First-principles data

compound, space group, functional, result
La2RuIrP2O2, "P-4m2, #115", r²SCAN, lanthanum electric field gradient (V_zz) 2.33 ×10²¹ V/m²; EFG asymmetry parameter η at the La site 0.21; modulus of the lanthanum nuclear quadrupole coupling e²Qq/h 11.6 MHz; highest pure quadrupole resonance frequency of lanthanum 2.47 MHz; EFG asymmetry parameter η at the Ru site 0.00
BaTiNb2O8, C2/m, r²SCAN, barium electric field gradient (V_zz) -14.6 ×10²¹ V/m²; EFG asymmetry parameter η at the Ba site 0.57; modulus of the barium nuclear quadrupole coupling e²Qq/h 83.4 MHz; highest pure quadrupole resonance frequency of barium 43.9 MHz; titanium electric field gradient (V_zz) -3.40 ×10²¹ V/m²; EFG asymmetry parameter η at the Ti site 0.09
TiV3Pd12, P4/mmm, r²SCAN, titanium electric field gradient (V_zz) -0.12 ×10²¹ V/m²; EFG asymmetry parameter η at the Ti site 0.00; modulus of the titanium nuclear quadrupole coupling e²Qq/h 0.717 MHz; highest pure quadrupole resonance frequency of titanium 0.154 MHz
Tl3Mg2VF9, "P-3m1, #164", r2SCAN+U, magnesium electric field gradient (V_zz) 0.033 ×10²¹ V/m²; EFG asymmetry parameter η at the Mg site 0.00; modulus of the magnesium nuclear quadrupole coupling e²Qq/h 0.158 MHz; highest pure quadrupole resonance frequency of magnesium 0.047 MHz; vanadium electric field gradient (V_zz) -0.089 ×10²¹ V/m²; EFG asymmetry parameter η at the V site 0.00